1. Cu3S2 (Im-3): r²SCAN unit cell volume (Z = 8) 618.8 Å³
2. VNbC2 (P4/mmm): DFT-LDA unit cell volume (4 atoms) 39.43 Å³, volume per atom 9.857 Å³